Zr2Y3N4 [P-3m1]
functional: r²SCAN
width of the hyperbolic range of photon energy: 0.00 eV
chroma C*: 29
lightness L*: 78
redness a*: -9
yellowness b*: 28
least plasma energy over polarisations: 1.77 eV

CuYSb2 [P4/nmm]
functional: r²SCAN+rVV10
width of the hyperbolic range of photon energy: 0.00 eV
chroma C*: 2
lightness L*: 75.2
redness a*: 2
yellowness b*: 0.0
least plasma energy over polarisations: 2.27 eV

TaHf4N4 [I4/m]
functional: r²SCAN+rVV10
width of the hyperbolic range of photon energy: 0.00 eV
chroma C*: 5
lightness L*: 82
redness a*: -2
yellowness b*: 5
least plasma energy over polarisations: 2.90 eV

Bi3Ba7O2 [I4/mmm]
functional: r²SCAN
width of the hyperbolic range of photon energy: 0.00 eV
chroma C*: 5
lightness L*: 64
redness a*: -5
yellowness b*: 1
least plasma energy over polarisations: 1.19 eV

Y2SbSe [R-3m]
functional: r²SCAN
width of the hyperbolic range of photon energy: 0.00 eV
chroma C*: 6
lightness L*: 60
redness a*: -1
yellowness b*: -6
least plasma energy over polarisations: 4.32 eV

TaPbS2 [P-6m2]
functional: r²SCAN
width of the hyperbolic range of photon energy: 0.11 eV
chroma C*: 4
lightness L*: 70.3
redness a*: -2
yellowness b*: 3
least plasma energy over polarisations: 2.37 eV

Bi10Se3 [R-3m]
functional: r²SCAN
width of the hyperbolic range of photon energy: 0.00 eV
chroma C*: 5
lightness L*: 83
redness a*: -2
yellowness b*: -4
share of sunlight that a flat surface absorbs: 42 %

Au4Pd2Sr [I4/mmm]
functional: r²SCAN
width of the hyperbolic range of photon energy: 0.00 eV
chroma C*: 6
lightness L*: 78
redness a*: 4
yellowness b*: 4
least plasma energy over polarisations: 3.06 eV